Calculated properties

Sn4Pb4S7Se (space group Pm) / DFT-PBEsol / a-axis lattice constant: 8.265 angstrom / lattice parameter b: 4.134 angstrom / c: 11.70 angstrom
MoNa4N2O2 (space group P-1) / DFT-HSE06 / a-axis lattice constant: 5.847 angstrom / lattice parameter b: 5.880 angstrom / c: 8.860 angstrom